First-principles data

Crystal & Space group & Method & Result \\
\hline
Ca$_2$NiIrZn & Imm2, orthorhombic & r²SCAN & DOS(E$_F$) (with SOC) 0.40 per eV per atom; spin-orbit-corrected cohesive energy E$_{coh}$ 3.68 eV per atom \\
Ca2Pd7Al12 & P-6 & r²SCAN & B$_0$ 112 GPa \\